Computed values

compound & space group & system & functional & remark & result \\
\hline
LiFeP3O9 & P212121 & - & r2SCAN+U & - & shear modulus 40.1 GPa; Young's modulus 102 GPa; Poisson ratio 0.28; density 3.15 g/cm³; hydrostatic bulk modulus 76.5 GPa; universal anisotropy index 0.44 \\
K5H4Br & Immm, orthorhombic & - & DFT-HSE06 & - & computed band gap 4.57 eV \\
CdHg4Se3Te2 & Imm2, orthorhombic & biaxially strained by +1.6% in the (001) plane & Stillinger-Weber (force field) & - & lowest optical phonon at the zone centre (negative if imaginary) 34.04 cm⁻¹ \\
Co2Zr3Si4 & C2/m, monoclinic & - & DFT-HSE06 & - & density of states within about 0.4 eV of the Fermi level 0.408 states/eV per atom \\
MgRh2PdB & P4/mmm, tetragonal & - & DFT-r2SCAN & - & states at the Fermi level 0.63 per eV per atom \\
Mo2AlC & R3m & - & DFT-r2SCAN & - & plasma energy 5.1 eV; root mean square Fermi speed 0.55 ×10⁶ m/s; states of both spins at Fermi level 0.44 per eV per atom; electron phonon coupling lambda 0.38; transport electron phonon coupling 0.41; phonon energy below which half of the transport coupling lies 23 meV \\
Be2Sn2As3P & C2, monoclinic & - & DFT-r2SCAN & - & electronic permittivity 11.0; ionic permittivity 1.86; refractive index 3.32; birefringence 0.124; reflectance below the gap 0.289; electronic polarisability 31.8 Å³ per formula unit \\
SrZn2Al & Cmcm, orthorhombic & - & DFT-r2SCAN & - & electrons per atom (filled shells, Zn 3d) 10; band centre from the Fermi level (filled shells, Zn 3d) -7.35 eV; electrons per atom (filled shells, Al 3p) 3.5; band centre from the Fermi level (filled shells, Al 3p) -2.39 eV \\
Fm-3m PrH2(111) on I4/mcm Ta2Ni(211) & - & - & r2SCAN+rVV10 & - & work of separation 2.48 J/m²; shortest distance across 1.65 Å; contact potential -1.58 eV \\
SrPtGa2Si & I4mm, tetragonal & - & DFT-PBEsol & - & phonon-limited resistivity at 300 K 19.7 μΩ cm \\
Co(C4H6N8)(N3)2 & P-1, triclinic & - & r2SCAN+rVV10 & - & field gradient Vzz (Co) -12.7 ×10²¹ V/m²; field gradient's asymmetry (Co) 0.51; quadrupole coupling size (Co) 129 MHz; highest NQR line (Co) 26.9 MHz \\
BaS2 & I4/mcm, tetragonal & - & r2SCAN+rVV10 shifted to the HSE06 gap & - & refractive index at 589 nm (across c) 2.40; refractive index at 589 nm (along c) 2.20 \\
CaLaAsS & R3m, rhombohedral & - & DFT-HSE06 & - & lattice constant a 4.262 Å; lattice constant c 20.47 Å; density 4.424 g/cm³; mean distance to the nearest neighbour 2.982 Å; mean distance from As to its 6 nearest neighbours 2.982 Å \\
RbBeAsO4 & Pna21, orthorhombic & - & DFT-r2SCAN & - & r2SCAN gap without the coupling 4.82 eV \\
cubic SrN2O6(100) covered by cubic ScSe(100) & - & - & r2SCAN+rVV10 & this method failed a lab check: work of separation & work of separation 1.36 J/m² \\
Cu4Zn3Al & I4/mmm & - & DFT (LDA) & - & density of states within about 0.2 eV of the Fermi level 0.207 states/eV per atom \\
monoclinic TlGaSe2 & - & - & revPBE+D3 & D3 may have made this false; it relaxed far from the starting structure & computed least direct gap 1.55 eV \\
HfNb4Mo5 & P4/mmm, tetragonal & - & DFT-r2SCAN & - & reflectance (450 nm) 53 %; reflectance (550 nm) 54 %; reflectance (633 nm) 58 %; reflectance (650 nm) 59 % \\
CsRbH2 & P4/mmm, tetragonal & biaxially strained by -2.4% in the (110) plane & DFT-PBEsol & - & volume 23.1 Å³ per atom \\
VFe6Al5 & C2/m, monoclinic & - & DFT-r2SCAN & - & mean Bader basin volume (V) 10.1 Å³; mean Bader basin volume (Fe) 17.2 Å³; mean Bader basin volume (Al) 6.6 Å³ \\
Ir3Sn7 & Im-3m, cubic & - & DFT-r2SCAN & - & bulk modulus 129 GPa \\
CaIr2Ga2 & I4/mmm, tetragonal & - & DFT-r2SCAN & - & electrons per atom (filled shells, Ir 5d) 8.2; band centre from the Fermi level (filled shells, Ir 5d) -2.49 eV; electrons per atom (filled shells, Ga 4s) 1.2; band centre from the Fermi level (filled shells, Ga 4s) -7.18 eV; electrons per atom (filled shells, Ga 4p) 2.4; band centre from the Fermi level (filled shells, Ga 4p) -3.28 eV \\
La4CoNi3 & Pmm2, orthorhombic & - & DFT-r2SCAN & - & log moment slope with log volume 2.07; hydrostatic bulk modulus 48.5 GPa \\
EuZn11 & I41/amd, tetragonal & - & DFT-r2SCAN & - & formation energy -0.23 eV per atom \\
CsGaH4 & P42/nmc, tetragonal & - & DFT-r2SCAN & - & field gradient Vzz (Cs) -0.67 ×10²¹ V/m²; field gradient's asymmetry (Cs) 0.00; quadrupole coupling size (Cs) 0.055 MHz; highest NQR line (Cs) 0.012 MHz; field gradient Vzz (Ga) -0.062 ×10²¹ V/m²; field gradient's asymmetry (Ga) 0.00 \\
NbNiIn & I4mm, tetragonal & - & DFT-r2SCAN & - & plasma frequency 4.22 eV; rms Fermi velocity 3.70 ×10⁵ m/s; resistivity times mean free path 11.7 ×10⁻¹⁶ Ω m²; lowest plasma frequency 4.14 eV; highest plasma frequency 4.37 eV; resistivity times mean free path along best axis 11.2 ×10⁻¹⁶ Ω m² \\
BaAl2SnO6 & P4/mmm & at 4 GPa & PET-OMat-S (machine-learned potential) & - & volume 10.9 Å³ per atom \\
Nd2Co2Al & Immm, orthorhombic & - & DFT-r2SCAN & - & states at the Fermi level per eV per atom of its element (Nd 5d) 0.56; states at the Fermi level per eV per atom of its element (Co 3d) 0.46; states at the Fermi level per eV per atom of its element (Al 3p) 0.46 \\
Cd2SPo & I-42d & (110) surface, 6.7 Å film & DFT-HSE06 & - & computed smallest direct gap 1.966 eV \\
Fe3Sn7 & Im-3m, cubic & - & DFT-r2SCAN & - & formation energy 0.23 eV per atom \\
Tl3ThBr7 & Cm, monoclinic & - & r2SCAN+rVV10 & - & nearest neighbours (Th–Br) 2.84 Å; nearest neighbours (Tl–Br) 3.10 Å \\
InGa3S5 & P21, monoclinic & - & r2SCAN+rVV10 & - & computed band gap 1.78 eV \\